Computed values

Task: estimate the DFT (r2SCAN) result for SbOF3 in P212121.
Answer: average Bader charge of Sb 3.29 e, average Bader charge of O -1.21 e and average Bader charge of F -0.70 e